Computed values

Crystal; Space group; Case; Theory; Remark; Surface energy [J/m2]
Ag2 Hf3 Mg1 Se8(0001); R3̄m, #166; -; r2SCAN; may be polar; 0.5
scheelite-type LiSmMo₂O₈(100); I4̄, #82; -; r2SCAN; -; 0.9
Ti2NiB3; Cmcm; (190) surface, no spin; r2SCAN; -; 3.0
B-Nb2O5; C2/c; (111) surface, ending in O over O and O; r2SCAN; -; 0.8
ZnGa6SiAs8; F-43m; (100) surface; r2SCAN; -; 0.9
Li4 O5 Se1(001); C2/c, #15; 7.8 Å thick film; PBEsol; -; 0.6
As1 Ni1 Zr2(012); P2₁/m, #11; nonmagnetic calculation; r2SCAN; -; 1.5
NaTlS; Pnma; (100) surface; r2SCAN; -; 0.2
Ca2 Ge1 Pt2(100); Fdd2, #43; 7.3 Å thick film; HSE06; doubtful: it includes the strain energy of another functional's geometry; 1.2
Ti3InN; C2/m; (100) surface, 17.7 Å film; WC; doubtful: it includes the strain energy of another functional's geometry; 1.8
Sb2 Se3(201̄); C2/m, #12; SbSe-terminated, with Se and Sb beneath; r2SCAN+rVV10; -; 0.4
L11 PdAg; R-3m; (01-12) surface; r2SCAN; -; 1.2